First-principles data

Li2Ca in P4/mmm by r²SCAN → cell volume V (9 atoms) 259.7 Å³
Ba$_6$Zn$_3$InGe$_4$ in C2, No. 5 by PET-MAD-S 1.6 (machine-learned potential) → cell volume V 888.1 Å³, number of formula units Z 2
Li$_8$LaSi$_4$ in I4/mmm, No. 139 by GGA-PBE → cell volume V 426.1 Å³, number of atoms in the cell 26, volume per atom 16.39 Å³
Y$_3$ThN$_4$ in Pm-3m, No. 221 by GGA-PBEsol → cell volume V 120.4 Å³, number of atoms in the cell 8, volume per atom 15.06 Å³
Fe$_4$B$_6$O$_{13}$ in I-42m, No. 121 by HSE → cell volume V (Z = 2) 425.5 Å³, volume per atom 9.250 Å³
LaAg$_2$ZnIn in Cmcm, No. 63 by GGA-PBEsol → cell volume V (Z = 4) 441.6 Å³
SbS$_2$ in C2/m, No. 12 by r2SCAN+rVV10 → cell volume V (24 atoms) 574.7 Å³
Mn$_4$FeNi$_3$Ge$_4$ in Imm2, No. 44 by r²SCAN (remark: doubtful) → cell volume V 314.0 Å³, number of atoms in the cell 24, volume per atom 13.09 Å³
BaInSn in P6$_3$/mmc, No. 194 by r²SCAN → cell volume V (12 atoms) 419.8 Å³
YSc2InC in P4/mmm by GGA-PBEsol → cell volume V 99.38 Å³, number of formula units Z 1
RuN4 in P-1 by r2SCAN+D3(BJ) → cell volume V 41.80 Å³, number of formula units Z 1
ScCuIn$_2$ in Cmcm, No. 63 by GGA-PBEsol → cell volume V (Z = 4) 308.0 Å³